Formula & Space group & Case & Functional & Result \\
\hline
orthorhombic MnSO4 (manganese sulphate) & Cmcm & calculated at 600 K & r²SCAN+U & third- to second-order force ratio F_3/F_2 in percent at classical thermal displacements 17; 100 × τ_4ph⁻¹/τ_total⁻¹ for heat-carrying modes 24; Wigner coherence term as a percentage of total κ_L 24 \\
tetragonal F1 O10 Rb2 Sc1 Si4 & I4/m & calculated at 300 K & DFT (r2SCAN) & third- to second-order force ratio F_3/F_2 in percent at classical thermal displacements 14 \\
cubic NiSi2 (nickel disilicide) & Fm-3m & calculated at 300 K & DFT (r2SCAN) & third- to second-order force ratio F_3/F_2 in percent at classical thermal displacements 16; 100 × τ_4ph⁻¹/τ_total⁻¹ for heat-carrying modes 6; Wigner coherence term as a percentage of total κ_L 1 \\
spinel Y2MgS4 & - & calculated at 300 K & DFT (r2SCAN) & third- to second-order force ratio F_3/F_2 in percent at classical thermal displacements 19; 100 × τ_4ph⁻¹/τ_total⁻¹ for heat-carrying modes 7; Wigner coherence term as a percentage of total κ_L 3 \\
trigonal Bi1 In1 O6 Te1 & P-31c & calculated at 600 K & DFT (r2SCAN) & third- to second-order force ratio F_3/F_2 in percent at classical thermal displacements 20; 100 × τ_4ph⁻¹/τ_total⁻¹ for heat-carrying modes 15; Wigner coherence term as a percentage of total κ_L 22 \\
NiAs-type aluminium arsenide & - & calculated at 300 K & DFT (r2SCAN) & third- to second-order force ratio F_3/F_2 in percent at classical thermal displacements 20; 100 × τ_4ph⁻¹/τ_total⁻¹ for heat-carrying modes 7; Wigner coherence term as a percentage of total κ_L 6 \\
tetragonal Ba2 Hf1 O4 & I4/mmm & calculated at 300 K & DFT (r2SCAN) & third- to second-order force ratio F_3/F_2 in percent at classical thermal displacements 15; 100 × τ_4ph⁻¹/τ_total⁻¹ for heat-carrying modes 13; Wigner coherence term as a percentage of total κ_L 6 \\
orthorhombic Cr1 Ni1 S4 Ti1 & Imma & calculated at 600 K & DFT (r2SCAN) & third- to second-order force ratio F_3/F_2 in percent at classical thermal displacements 27; 100 × τ_4ph⁻¹/τ_total⁻¹ for heat-carrying modes 15; Wigner coherence term as a percentage of total κ_L 11 \\
chalcopyrite MgSnP2 & - & calculated at 300 K & DFT (r2SCAN) & third- to second-order force ratio F_3/F_2 in percent at classical thermal displacements 18; 100 × τ_4ph⁻¹/τ_total⁻¹ for heat-carrying modes 7; Wigner coherence term as a percentage of total κ_L 1 \\
hexagonal Be4 Na1 O7 Sb1 & P6_3mc & calculated at 600 K & DFT (r2SCAN) & third- to second-order force ratio F_3/F_2 in percent at classical thermal displacements 18; Wigner coherence term as a percentage of total κ_L 12 \\
monoclinic MnAsO4 (manganese(III) arsenate) & P2_1/c & calculated at 600 K & r²SCAN+U & third- to second-order force ratio F_3/F_2 in percent at classical thermal displacements 22; 100 × τ_4ph⁻¹/τ_total⁻¹ for heat-carrying modes 25; Wigner coherence term as a percentage of total κ_L 38 \\
rhombohedral Ba3Mn2O8 (barium hypomanganate) & R-3m & calculated at 300 K & r²SCAN+U & third- to second-order force ratio F_3/F_2 in percent at classical thermal displacements 18; 100 × τ_4ph⁻¹/τ_total⁻¹ for heat-carrying modes 38; Wigner coherence term as a percentage of total κ_L 32 \\